First-principles data

Task: estimate the PBEsol+DMFT at 600 K with a fixed double counting, paramagnetic result for Ni3Pd2Cu [P4/mmm] (double counting: fixed, bands: pbesol, kelvin: 600).
Answer: paramagnet's gap by DMFT 0.0 eV, mass enhancement by DMFT 2.16, electronic heat capacity coefficient γ by DMFT, per formula unit 87.7 mJ/(mol K²), paramagnet's largest lasting local moment along one axis by DMFT 0.42 μB and largest instantaneous local moment along one axis by DMFT 1.06 μB

Q: What does r²SCAN+rVV10 give for Cs2Tl2MgBr6 [C2/m]?
A: The volume is 38 Å³/atom.

Q: What does r²SCAN+U give for GeVMoO6 [Pc]?
A: The Neel temperature is 146 K, the mean field temperature is 242 K, the Curie Weiss temperature is 28 K, the magnon bandwidth is 148 meV, the fastest magnon speed is 18 km/s and the slowest magnon speed is 12 km/s.

Q: What does r²SCAN+U shifted to the HSE06 gap give for Mn4CaO8 [C2/m, monoclinic]?
A: The refractive index at long wavelengths is 2.08, the electronic permittivity is 4.31, the refractive index at 589 nm is 2.16, the birefringence at long wavelengths is 0.325, the birefringence at 589 nm is 0.371 and the Abbe number is 17.

Task: estimate the DFT-r2SCAN result for vanadinite (V3Pb5O12Cl).
Answer: electrons per atom (filled shells, Pb 6s) 1.9, band centre from the valence band top (filled shells, Pb 6s) -5.43 eV, electrons per atom (filled shells, Pb 6p) 0.8, band centre from the valence band top (filled shells, Pb 6p) -3.35 eV, electrons per atom (filled shells, V 3d) 3.0 and band centre from the valence band top (filled shells, V 3d) -3.47 eV

Q: What does DFT-r2SCAN give for Na4Zr2TiO16C4 [C2/c, monoclinic]?
A: The energy above hull is 0.0 meV/atom, the cohesive energy is 5.95 eV/atom and the density is 3.46 g/cm³.
When Na4Zr2TiO16C4 (C2/c) is measured, the density is 3.36 g/cm³ (sabinaite).

Q: What does r²SCAN+rVV10 give for Na3I2Br [Immm, orthorhombic]?
A: The energy above hull is 11 meV/atom, the cohesive energy is 2.87 eV/atom, the density is 3.67 g/cm³ and the formation energy with spin-orbit coupling is -1.559 eV/atom.

Task: estimate the DFT-r2SCAN result for PdZr6Ge2 [P-62m, hexagonal].
Answer: formation energy -0.6 eV/atom